r2SCAN, quasi-harmonic to first order predicts that MgSb4O9 [#13] has a thermal expansion along c at 300 K by r2SCAN of 2.7 10⁻⁶/K.